Simulation summary

We ran r²SCAN+rVV10 with HSE06 band edges on a native barium interstitial in monoclinic BaB2Se4 in Cc (under the most favorable growth conditions for the defect) (remark: further charges may be stable) and found that its formation energy with Fermi level in mid gap is 4.28 eV.